| crystal | symmetry | system | method | remark | result |
|---|---|---|---|---|---|
| AgBO2 | C2/c | positive charge carriers (holes) | r²SCAN with spin–orbit coupling | - | highest power factor normalised by the relaxation time at 300 K 12 ×10¹⁰ W/(m K² s); highest power factor normalised by the relaxation time at 600 K 29 ×10¹⁰ W/(m K² s); highest power factor normalised by the relaxation time at 900 K 39 ×10¹⁰ W/(m K² s) |
| Hg3BeSe4 | I-42m | electrons | HSE06 with spin–orbit coupling | - | highest power factor normalised by the relaxation time at 300 K 1.1 ×10¹⁰ W/(m K² s); highest power factor normalised by the relaxation time at 600 K 2.8 ×10¹⁰ W/(m K² s); highest power factor normalised by the relaxation time at 900 K 5.2 ×10¹⁰ W/(m K² s) |
| alpha-rhombohedral B | - | positive charge carriers (holes) | r²SCAN with spin–orbit coupling | - | largest ratio of power factor to scattering time at 600 K with a thermopower of at least 100 μV/K in magnitude 14 ×10¹⁰ W/(m K² s); largest ratio of power factor to scattering time at 900 K with a thermopower of at least 100 μV/K in magnitude 28 ×10¹⁰ W/(m K² s) |
| BaCa2MgSi2O8 | P-3m1 | conduction electrons | r²SCAN with spin–orbit coupling | - | highest power factor normalised by the relaxation time at 300 K 3.9 ×10¹⁰ W/(m K² s); highest power factor normalised by the relaxation time at 600 K 15 ×10¹⁰ W/(m K² s); highest power factor normalised by the relaxation time at 900 K 30 ×10¹⁰ W/(m K² s) |
| NaP15 | P-1 | positive charge carriers (holes) | r²SCAN with spin–orbit coupling | - | highest power factor normalised by the relaxation time at 300 K 11 ×10¹⁰ W/(m K² s); highest power factor normalised by the relaxation time at 600 K 14 ×10¹⁰ W/(m K² s); highest power factor normalised by the relaxation time at 900 K 17 ×10¹⁰ W/(m K² s) |
| Li2PO2N | Cmc21 | conduction electrons | HSE06 with spin–orbit coupling | - | highest power factor normalised by the relaxation time at 300 K 4.5 ×10¹⁰ W/(m K² s); highest power factor normalised by the relaxation time at 600 K 17 ×10¹⁰ W/(m K² s); highest power factor normalised by the relaxation time at 900 K 35 ×10¹⁰ W/(m K² s) |
| monoclinic BaBiO3 | C2/m | conduction electrons | HSE06 with spin–orbit coupling | - | largest ratio of power factor to scattering time at 300 K with a thermopower of at least 100 μV/K in magnitude 4.2 ×10¹⁰ W/(m K² s); largest ratio of power factor to scattering time at 600 K with a thermopower of at least 100 μV/K in magnitude 20 ×10¹⁰ W/(m K² s) |
| LaSiP3 | P21/c | electrons | r²SCAN with spin–orbit coupling | The undoped crystal's own electrons and holes change the coefficient by 10 μV/K or more up to 10¹⁸ per cm³ at 900 K, and the second set's often at heavier doping and lower temperature too. Those values hang on the gap, and on giving electrons and holes the same relaxation time. r2SCAN usually makes a gap too narrow. HSE06 gives these bands a gap of 1.27 eV | highest power factor normalised by the relaxation time at 300 K 18 ×10¹⁰ W/(m K² s); highest power factor normalised by the relaxation time at 600 K 42 ×10¹⁰ W/(m K² s); highest power factor normalised by the relaxation time at 900 K 60 ×10¹⁰ W/(m K² s) |